First-principles data

According to r2SCAN meta-GGA, Pd₅Al₂ in Cccm, no. 66 has a unit cell volume (Z = 4) of 412.7 Å³ and a volume per atom of 14.74 Å³.
According to r2SCAN+D3(BJ), Mg₃Al₂P₄ in C2/c, no. 15 has a unit cell volume (Z = 4) of 695.7 Å³ and a volume per atom of 19.33 Å³.
According to r2SCAN meta-GGA, SrReO4 in Pbcn has a unit cell volume (Z = 4) of 361.7 Å³.
At the PBEsol+D3(BJ) level, Na₄BaP₂ in R3̄m, no. 166 shows a unit cell volume (hexagonal axes) of 492.9 Å³ and a number of formula units Z of 3.
According to r2SCAN meta-GGA, Ta3W in Immm has a unit cell volume of 139.5 Å³, a number of formula units Z of 2 and a volume per atom of 17.44 Å³.
According to GGA-PBEsol, ordered AlP₀.₃₇₅Sb₀.₆₂₅ in P3m1, no. 156 has a unit cell volume of 412.3 Å³ and a number of atoms in the cell of 16.
According to r2SCAN+SOC, Nb3Ru4Ir in I4/mmm has a unit cell volume of 244.1 Å³ and a number of atoms in the cell of 16.
According to HISS, TaV₃Ga₂C₂ in P3m1, no. 156 has a unit cell volume (Z = 1) of 97.13 Å³.